Simulation summary

| Crystal | Space group | System | Method | Result | lab value |
|---|---|---|---|---|---|
| orthorhombic tantalum vanadium cobalt boride TaVCoB₅ | Amm2 | - | r²SCAN | mass density 8.60 g/cm³; formation energy ΔEcp relative to the most competing phases 39 meV/atom; cohesive energy per atom 6.66 eV atom⁻¹; DOS(EF) 0.31 per eV per atom | - |
| tetragonal magnesium manganese arsenide MgMn₂As₂ | P4₂/nmc | - | r²SCAN | mass density 4.34 g/cm³; formation energy ΔEcp relative to the most competing phases -16 meV/atom; cohesive energy per atom 3.34 eV atom⁻¹ | - |
| zinc selenide ZnSe | - | -1% (001) biaxial strain | GGA-PBEsol | mass density 5.417 g/cm³; average nearest-neighbour interatomic distance 2.431 Å; shortest Zn–X distance (X in the first shell) 2.431 Å; distance from Zn to its farthest first-shell neighbor 2.431 Å; perpendicular strain ε⊥ along the (001) normal 1.186 % | unstrained ZnSe (F-43m): density = 5.26 g/cm³ (300 K) |
| monoclinic Ge₂RuI₆ | C2/m | - | r²SCAN | mass density 5.13 g/cm³; formation energy ΔEcp relative to the most competing phases 50 meV/atom; cohesive energy per atom 2.65 eV atom⁻¹ | - |
| thortveitite-type Sc2Ge2O7 | C2/m | - | r²SCAN | mass density 4.20 g/cm³; formation energy ΔEcp relative to the most competing phases 10 meV/atom; cohesive energy per atom 6.01 eV atom⁻¹ | - |
| monoclinic manganese bromide Mn₃Br₈ | C2/m | - | r²SCAN+U+rVV10 | mass density 4.44 g/cm³; formation energy ΔEcp relative to the most competing phases 69 meV/atom; DOS(EF) 0.39 per eV per atom | - |
| cubic Mn₃SbN | Pm3̄m | - | GGA-PBE | mass density 7.76 g/cm³; formation energy ΔEcp relative to the most competing phases 60 meV/atom; cohesive energy per atom 4.05 eV atom⁻¹; DOS(EF) 0.50 per eV per atom | - |
| Ca3Y6Cu5Si5 | Amm2 | - | r²SCAN | mass density 4.41 g/cm³; formation energy ΔEcp relative to the most competing phases 53 meV/atom; cohesive energy per atom 4.42 eV atom⁻¹; DOS(EF) 0.50 per eV per atom | - |
| orthorhombic chromium titanium oxide CrTiO₃ | Pna2₁ | - | r²SCAN+U | mass density 4.96 g/cm³ | - |
| 2H-WS2 | P63/mmc | - | rev-vdW-DF2 | mass density 7.61 g/cm³; formation energy ΔEcp relative to the most competing phases -893 meV/atom | density = 7.5 g/cm³ (hexagonal, 298 K) |
| RbLiS | P4/nmm | - | r²SCAN | mass density 2.92 g/cm³; formation energy ΔEcp relative to the most competing phases -28 meV/atom | - |
| LuRh3Tl2 | P-3m1 | - | r²SCAN | mass density 13.97 g/cm³; cohesive energy per atom 4.54 eV atom⁻¹; DOS(EF) 0.62 per eV per atom | - |
| tetragonal Hg₂Ti₂O₉P₂ | I4/m | - | r²SCAN+rVV10 | mass density 4.92 g/cm³; formation energy ΔEcp relative to the most competing phases 86 meV/atom; cohesive energy per atom 5.36 eV atom⁻¹ | - |
| trigonal aluminum vanadium oxide AlVO₄ | P3₁21 | - | r²SCAN | mass density 2.54 g/cm³; cohesive energy per atom 6.09 eV atom⁻¹ | - |
| orthorhombic mercury iodide Hg₃I | Fdd2 | - | r²SCAN+rVV10 | mass density 9.69 g/cm³; cohesive energy per atom 1.01 eV atom⁻¹; DOS(EF) 0.17 per eV per atom | - |
| rhombohedral rubidium iridium chloride RbIrCl₆ | R3̄ | - | r²SCAN+rVV10 | mass density 4.08 g/cm³; cohesive energy per atom 3.10 eV atom⁻¹ | - |
| Lu3Ir2Si3 | Cmcm | - | r²SCAN+rVV10 | mass density 11.63 g/cm³; formation energy ΔEcp relative to the most competing phases 22 meV/atom; cohesive energy per atom 6.52 eV atom⁻¹; DOS(EF) 0.39 per eV per atom | - |
| monoclinic MgNa₂SiS₄ | Pc | - | r²SCAN | mass density 1.99 g/cm³; formation energy ΔEcp relative to the most competing phases 28 meV/atom; cohesive energy per atom 3.83 eV atom⁻¹ | - |
| matlockite-type BiOCl | - | - | r²SCAN+D4 | mass density 7.70 g/cm³ | density = 7.7 g/cm³ (298 K) |
| tetragonal tantalum vanadium hydride TaVH₄ | I4₁/amd | - | r²SCAN | mass density 9.22 g/cm³; cohesive energy per atom 3.86 eV atom⁻¹; DOS(EF) 0.369 per eV per atom | - |
| cubic GeV₄S₈ | F4̄3m | - | r²SCAN | mass density 3.77 g/cm³; formation energy ΔEcp relative to the most competing phases 3 meV/atom; cohesive energy per atom 4.59 eV atom⁻¹ | density = 3.932 g/cm³ (cubic, calculated from X-ray cell) |
| orthorhombic UO₂(OH)₂·H₂O | Ama2 | - | r²SCAN+rVV10 | mass density 4.13 g/cm³; cohesive energy per atom 4.86 eV atom⁻¹ | UO3(H2O)2 (schoepite): density = 4.83 g/cm³ |
| orthorhombic TaNaO₃ | Pnma | - | GGA-PBE | mass density 6.91 g/cm³; formation energy ΔEcp relative to the most competing phases -90 meV/atom; cohesive energy per atom 6.36 eV atom⁻¹ | density = 7.127 g/cm³ (single crystal) |
| tetragonal rubidium manganese palladium chloride Rb₂MnPdCl₆ | P4/mmm | - | r²SCAN+U+rVV10 | mass density 3.67 g/cm³; formation energy ΔEcp relative to the most competing phases 13 meV/atom; DOS(EF) 0.08 per eV per atom | - |